At the r²SCAN level, tetragonal AuAg3Y2Mg2 (I4mm) shows a density of states within about 0.4 eV of the Fermi level of 0.520 states/eV per atom, a highest zone-centre vibration of the computed cell of 219.9 cm⁻¹ and an energy of mixing from MgYAu2 and MgYAg2 in the P4/mmm structure of -6.868 meV/atom.